r2SCAN+U run on Bi2 Fe1 O6 Ti1 in P1 finished: B_0 = 90 GPa